| Crystal | Symmetry | Theory | Remark | Result |
|---|---|---|---|---|
| Cu5TaTi4 | P4/mmm, tetragonal | DFT (r2SCAN) | - | unit cell volume (Z = 1) 142.2 Å³ |
| Fe17Rb14O32 | R32, rhombohedral | r²SCAN+U | - | unit cell volume (hexagonal axes, Z = 3) 3217 Å³ |
| Pt3Rh | R-3m, rhombohedral | MACE-MPA-0 (machine-learned potential) | - | unit cell volume (hexagonal axes, 12 atoms) 183.7 Å³ |
| Hf2CuScN4 | Cmcm, orthorhombic | PET-OMat-S (machine-learned potential) | - | unit cell volume 372.3 Å³; number of formula units Z 4; volume per atom 11.64 Å³ |
| VAg2CaO4 | P-1, triclinic | r²SCAN+U | - | unit cell volume 437.1 Å³; number of formula units Z 4 |
| ScZnInO4 | R3m | DFT (LDA) | - | unit cell volume (hexagonal axes) 257.5 Å³; number of atoms in the cell 21 |
| PbGeSeTe | R3m | DFT (r2SCAN) | - | unit cell volume (hexagonal axes) 349.9 Å³; number of atoms in the cell 12; volume per atom 29.16 Å³ |
| Ni3Pt5 | Cmm2, orthorhombic | MEAM (force field) | - | unit cell volume (16 atoms) 218.0 Å³ |
| ordered CdS0.5Se0.5 | R3m, rhombohedral | CHGNet 0.3.0+D3(BJ) (machine-learned potential) | - | unit cell volume (hexagonal axes) 322.8 Å³; number of atoms in the cell 12 |
| V8NaS10 | Pm, monoclinic | DFT (r2SCAN) | - | unit cell volume (Z = 1) 329.8 Å³ |
| FeAsTe | P21/c | DFT-PBEsol | - | unit cell volume (12 atoms) 208.5 Å³ |
| TiAgBaNaS4 | I-4, tetragonal | PET-OMat-S (machine-learned potential) | - | unit cell volume (Z = 2) 405.2 Å³ |
| ordered Sr2.5Ca0.5SnO | I4/mmm, tetragonal | DFT (LDA) | - | unit cell volume (20 atoms) 492.3 Å³ |
| Ga4P2AsSb | Cm, monoclinic | DFT-PBE | - | unit cell volume 378.5 Å³; number of formula units Z 2 |
| Ga6PtRh5 | Immm, orthorhombic | DFT (r2SCAN) | - | unit cell volume (24 atoms) 330.2 Å³ |
| RuCrSr3O7 | I4mm, tetragonal | DFT (r2SCAN) | - | unit cell volume (24 atoms) 306.7 Å³; volume per atom 12.78 Å³ |
| wurtzite magnesium telluride | - | DFT-PBEsol | - | unit cell volume 133.6 Å³; number of atoms in the cell 4 |
| TiNi (nitinol) | P4/nmm, tetragonal | DFT-PBEsol | - | unit cell volume (Z = 2) 52.60 Å³ |
| NiFeMn | Imm2, orthorhombic | DFT-PBEsol | doubtful | unit cell volume (6 atoms) 63.39 Å³; volume per atom 10.56 Å³ |
| ordered AlAs0.5Sb0.5 | P4/mmm, tetragonal | WC | - | unit cell volume 85.10 Å³; number of atoms in the cell 4 |
| InMo4C2As | P-6m2, hexagonal | DFT-PBEsol | - | unit cell volume (Z = 1) 110.0 Å³; volume per atom 13.75 Å³ |
| NiSi2 | Fm-3m | CHGNet 0.3.0 (machine-learned potential) | - | unit cell volume 157.1 Å³; number of atoms in the cell 12 |
| Ni8NbTe2 | P-3, trigonal | r²SCAN+rVV10 | - | unit cell volume 171.2 Å³; number of formula units Z 1 |
| Au3Sb | I4/mmm, tetragonal | r²SCAN+rVV10 | - | unit cell volume (8 atoms) 152.7 Å³ |